Calculated properties

formula & symmetry & method & remark & result \\
\hline
Ca5SeS3Te & No. 8 & r2SCAN & - & volume of the unit cell 511.9 Å³; number of atoms in the cell 20; volume per atom 25.59 Å³ \\
tetragonal perovskite BaTiO3 & - & rigid-ion Morse (force field) & doubtful & volume of the unit cell (Z = 1) 64.12 Å³; volume per atom 12.82 Å³ \\
SiO2 & No. 20 & non-SCC DFTB (tight binding) & - & volume of the unit cell 333.8 Å³; number of formula units Z 8 \\
HfSiO4 & No. 216 & PBEsol & - & volume of the unit cell 552.6 Å³; number of formula units Z 4 \\
HfZr2Pt4Bi4 & No. 121 & PET-OMAD-S (machine-learned potential) & - & volume of the unit cell (Z = 2) 531.4 Å³ \\
Ti2RuNiBi2 & No. 122 & MACE-MPA-0 (machine-learned potential) & - & volume of the unit cell 472.4 Å³; number of atoms in the cell 24 \\
CsIn2NpCl6 & No. 146 & r²SCAN+rVV10 & - & volume of the unit cell (hexagonal axes) 1011 Å³; number of formula units Z 3 \\
Ca4SbCl5 & No. 71 & PET-OMat-S (machine-learned potential) & - & volume of the unit cell 576.6 Å³; number of atoms in the cell 20 \\